Calculated properties

La8InGa2 (C2/m) by r2SCAN → modulus of the gallium nuclear quadrupole coupling e²Qq/h 30.4 MHz, highest NQR transition frequency for Ga 15.2 MHz
BiAlSe3 (Ama2) by r2SCAN+rVV10 → modulus of the aluminum nuclear quadrupole coupling e²Qq/h 7.19 MHz, highest NQR transition frequency for Al 2.09 MHz